Computed values

With r²SCAN, we obtain for TaGaO4 (#216) an enthalpy of formation of -2.53 eV per atom. With r²SCAN+U, we obtain for MgFeTeO6 (P312) a magnitude of ms(Fe) with SOC of 3.36 Bohr magnetons. With r²SCAN, we obtain for Al5ScY4 (#123) an average Bader volume of Y of 17.7 Å^3, an average Bader volume of Sc of 12.9 Å^3 and an average Bader volume of Al of 28.3 Å^3. With r²SCAN+U, we obtain for Al2NiO4 (#8) an enthalpy of formation of -2.77 eV per atom. In experiments on Al2NiO4 (cubic, Fd-3m), the formation enthalpy is -1939 kJ/mol, or -2.871 eV/atom (298 K). With r²SCAN, we obtain for CrV4Ti (#123) a volume-normalized absorption cross section of a small nanosphere in water (400–700 nm) of 10 μm²/μm³ and a volume-normalized absorption cross section of a small nanosphere in water (700–1350 nm) of 4.6 μm²/μm³. With r²SCAN, we obtain for Y6MnSn2 (P-62m) a number of electrons in occupied 4d states per Y atom of 2.0, a DOS-weighted average of E − EF over occupied Y 4d states of -1.26 eV, a number of electrons in occupied 3d states per Mn atom of 5.5, a DOS-weighted average of E − EF over occupied Mn 3d states of -3.11 eV, a number of electrons in occupied 5s states per Sn atom of 1.4 and a DOS-weighted average of E − EF over occupied Sn 5s states of -7.27 eV. Calculations on the (21-30) surface of NaAu2Tl (P63/mmc) with r²SCAN yield a work function of 3.59 eV. With r²SCAN, we obtain for Pd10LaBa (#47) a bulk modulus B of 122 GPa. With r²SCAN, we obtain for Mg/4H-SiC(0001) an interface energy E_int of 1.11 J/m2. With r²SCAN, we obtain for Rh5TiSc2Si2 (#127) a nearest-neighbour Rh–Si distance of 2.38 Å, a nearest-neighbour Sc–Si distance of 2.67 Å and a nearest-neighbour Ti–Rh distance of 2.69 Å. Calculations on Ni9WSb2 (#123) with r²SCAN yield a volume magnetization μ0M of 0.14 T and a spin polarization ratio at the Fermi level of -9 %. With r²SCAN, we obtain for the (-111) surface of HfZr3O8 (P1) an E_surf of 1.37 J/m2.